Simulation summary

formula & symmetry & functional & remark & result \\
\hline
Y3Zn4Si2 & C2/m & r2SCAN & - & nearest neighbours (Zn–Si) 2.46 Å; nearest neighbours (Y–Zn) 2.95 Å \\
melt-quenched amorphous Si0.94B0.06O0.251N1.146 & - & r2SCAN & a learned potential made the glass & static dielectric constant 7.640 \\
NbTaMo4 & Cmm2 & HSE06 & - & formation energy -0.08 eV/atom \\
MgGa2SnAs4 & I-42m & r2SCAN+SOC & The undoped crystal's own electrons and holes change the coefficient by 10 μV/K or more up to 10¹⁸ per cm³ at 900 K, and the second set's often at heavier doping and lower temperature too. Those values hang on the gap, and on giving electrons and holes the same relaxation time. r2SCAN usually makes a gap too narrow. HSE06 gives these bands a gap of 1.10 eV & undoped Seebeck coefficient (600 K) -462 μV/K; undoped Seebeck coefficient (900 K) -303 μV/K \\